Simulation summary

Q: What does r2SCAN meta-GGA give for Ba2InSn8 (P-1)?
A: The mean Bader basin volume (Ba) is 28.9 Å³, the mean Bader basin volume (In) is 27.7 Å³ and the mean Bader basin volume (Sn) is 33.2 Å³.

Task: estimate the r2SCAN meta-GGA result for Sr3Pt7Si2 (R-3m).
Answer: mean Bader basin volume (Sr) 17.3 Å³, mean Bader basin volume (Pt) 22.6 Å³ and mean Bader basin volume (Si) 8.9 Å³

Task: estimate the r2SCAN+rVV10 result for bismuth diselenide (BiSe2) (C2/m).
Answer: mean Bader basin volume (Bi) 26.3 Å³ and mean Bader basin volume (Se) 32.1 Å³

Task: estimate the r2SCAN meta-GGA result for AgCuS4 (P2/c).
Answer: mean Bader basin volume (Ag) 19.3 Å³, mean Bader basin volume (Cu) 12.6 Å³ and mean Bader basin volume (S) 21.1 Å³

Task: estimate the r2SCAN meta-GGA result for V3Ru (Fm-3m).
Answer: mean Bader basin volume (V) 10.8 Å³ and mean Bader basin volume (Ru) 20.0 Å³

Task: estimate the r2SCAN+U result for NiMnF6 (R-3).
Answer: mean Bader basin volume (Ni) 8.6 Å³, mean Bader basin volume (Mn) 6.2 Å³ and mean Bader basin volume (F) 12.8 Å³

Q: What does r2SCAN+rVV10 give for Sr2Pt4SnBi3 (P-4m2)?
A: The mean Bader basin volume (Sr) is 20.0 Å³, the mean Bader basin volume (Pt) is 27.1 Å³, the mean Bader basin volume (Sn) is 23.0 Å³ and the mean Bader basin volume (Bi) is 25.2 Å³.

Q: What does r2SCAN meta-GGA give for RbTl2MgF5 (Immm)?
A: The mean Bader basin volume (Rb) is 25.5 Å³, the mean Bader basin volume (Tl) is 28.9 Å³, the mean Bader basin volume (Mg) is 4.4 Å³ and the mean Bader basin volume (F) is 14.7 Å³.

Q: What does r2SCAN+U give for Li2Cr2SnO6 (Cmce)?
A: The mean Bader basin volume (Li) is 3.3 Å³, the mean Bader basin volume (Cr) is 7.7 Å³, the mean Bader basin volume (Sn) is 10.2 Å³ and the mean Bader basin volume (O) is 14.3 Å³.

Task: estimate the r2SCAN+U result for CrSnIrO6 (P42nm).
Answer: mean Bader basin volume (Cr) 7.6 Å³, mean Bader basin volume (Sn) 9.8 Å³, mean Bader basin volume (Ir) 11.5 Å³ and mean Bader basin volume (O) 11.5 Å³

Task: estimate the r2SCAN meta-GGA result for TiNiZn2 (F-43m).
Answer: mean Bader basin volume (Ti) 10.2 Å³, mean Bader basin volume (Ni) 15.2 Å³ and mean Bader basin volume (Zn) 13.6 Å³

Q: What does r2SCAN meta-GGA give for caesium hexatantalate (Cs8Ta6O19) (I4/m)?
A: The mean Bader basin volume (Cs) is 38.2 Å³, the mean Bader basin volume (Ta) is 9.5 Å³ and the mean Bader basin volume (O) is 16.6 Å³.

Task: estimate the r2SCAN+rVV10 result for C20H17ClN2O4 (P1).
Answer: mean Bader basin volume (C) 10.6 Å³, mean Bader basin volume (H) 5.9 Å³, mean Bader basin volume (O) 17.5 Å³, mean Bader basin volume (N) 12.0 Å³ and mean Bader basin volume (Cl) 5.5 Å³

Task: estimate the r2SCAN+rVV10 result for BaPtBi (P-6m2).
Answer: mean Bader basin volume (Ba) 27.6 Å³, mean Bader basin volume (Pt) 31.8 Å³ and mean Bader basin volume (Bi) 32.8 Å³

Task: estimate the r2SCAN+rVV10 result for Li2Ge3I8 (C2/m).
Answer: mean Bader basin volume (Li) 4.2 Å³, mean Bader basin volume (Ge) 19.2 Å³ and mean Bader basin volume (I) 45.5 Å³

Task: estimate the r2SCAN meta-GGA result for SrPt2InGe (P21/m).
Answer: mean Bader basin volume (Sr) 18.2 Å³, mean Bader basin volume (Pt) 26.0 Å³, mean Bader basin volume (In) 20.5 Å³ and mean Bader basin volume (Ge) 16.1 Å³

Task: estimate the r2SCAN meta-GGA result for Na3CrPu2Se6 (C2/m).
Answer: mean Bader basin volume (Na) 9.8 Å³, mean Bader basin volume (Cr) 11.7 Å³, mean Bader basin volume (Pu) 21.4 Å³ and mean Bader basin volume (Se) 36.0 Å³

Task: estimate the r2SCAN+rVV10 result for Li2BaBr4 (I-42d).
Answer: mean Bader basin volume (Li) 4.0 Å³, mean Bader basin volume (Ba) 26.9 Å³ and mean Bader basin volume (Br) 42.5 Å³

Q: What does r2SCAN meta-GGA give for HoCo4B4 (P42/nmc)?
A: The mean Bader basin volume (Ho) is 12.9 Å³, the mean Bader basin volume (Co) is 10.1 Å³ and the mean Bader basin volume (B) is 8.1 Å³.

Q: What does r2SCAN meta-GGA give for BaSrRu2O8 (R-3)?
A: The mean Bader basin volume (Ba) is 24.3 Å³, the mean Bader basin volume (Sr) is 17.5 Å³, the mean Bader basin volume (Ru) is 12.5 Å³ and the mean Bader basin volume (O) is 16.1 Å³.

Task: estimate the r2SCAN+U result for NaLi2UCl6 (R3).
Answer: mean Bader basin volume (Na) 9.5 Å³, mean Bader basin volume (Li) 3.8 Å³, mean Bader basin volume (U) 22.3 Å³ and mean Bader basin volume (Cl) 33.1 Å³

Task: estimate the r2SCAN meta-GGA result for CmFeC2 (Amm2).
Answer: mean Bader basin volume (Cm) 18.3 Å³, mean Bader basin volume (Fe) 12.2 Å³ and mean Bader basin volume (C) 10.9 Å³

Task: estimate the r2SCAN+rVV10 result for BaAg2RuBr8 (P-1).
Answer: mean Bader basin volume (Ag) 20.4 Å³, mean Bader basin volume (Ba) 27.5 Å³, mean Bader basin volume (Ru) 14.1 Å³ and mean Bader basin volume (Br) 32.5 Å³

Task: estimate the r2SCAN meta-GGA result for GdInF6 (Fm-3m).
Answer: mean Bader basin volume (Gd) 15.0 Å³, mean Bader basin volume (In) 11.1 Å³ and mean Bader basin volume (F) 17.7 Å³

Q: What does r2SCAN+rVV10 give for Sr3SbAs (P21/c)?
A: The mean Bader basin volume (Sr) is 22.7 Å³, the mean Bader basin volume (Sb) is 58.9 Å³ and the mean Bader basin volume (As) is 48.6 Å³.

Q: What does r2SCAN meta-GGA give for Ca2Ni3CuSb4 (P-4m2)?
A: The mean Bader basin volume (Ca) is 14.4 Å³, the mean Bader basin volume (Ni) is 16.4 Å³, the mean Bader basin volume (Cu) is 15.8 Å³ and the mean Bader basin volume (Sb) is 26.7 Å³.

Task: estimate the r2SCAN meta-GGA result for Sc2PtCu2 (Immm).
Answer: mean Bader basin volume (Sc) 11.0 Å³, mean Bader basin volume (Pt) 26.5 Å³ and mean Bader basin volume (Cu) 17.0 Å³

Task: estimate the r2SCAN meta-GGA result for Hf4VN4 (I4/m).
Answer: mean Bader basin volume (Hf) 12.5 Å³, mean Bader basin volume (V) 13.8 Å³ and mean Bader basin volume (N) 11.7 Å³

Task: estimate the r2SCAN meta-GGA result for barium metagermanate (BaGeO3) (C2/c).
Answer: mean Bader basin volume (Ba) 24.0 Å³, mean Bader basin volume (Ge) 8.5 Å³ and mean Bader basin volume (O) 16.7 Å³

Q: What does r2SCAN meta-GGA give for Mg2TaNb2O8 (P-1)?
A: The mean Bader basin volume (Mg) is 4.7 Å³, the mean Bader basin volume (Ta) is 9.7 Å³, the mean Bader basin volume (Nb) is 10.8 Å³ and the mean Bader basin volume (O) is 13.2 Å³.

Task: estimate the r2SCAN meta-GGA result for Ag3TiF9 (Cc).
Answer: mean Bader basin volume (Ag) 18.3 Å³, mean Bader basin volume (Ti) 6.5 Å³ and mean Bader basin volume (F) 14.5 Å³

Task: estimate the r2SCAN meta-GGA result for Sr3Al2O5Cl2 (P212121).
Answer: mean Bader basin volume (Sr) 17.8 Å³, mean Bader basin volume (Al) 3.5 Å³, mean Bader basin volume (O) 17.4 Å³ and mean Bader basin volume (Cl) 30.7 Å³